Compound	Space group	Functional	Conventional cell volume [Å³]	Number of formula units Z
In4NP3	Amm2	HSE	365.7	2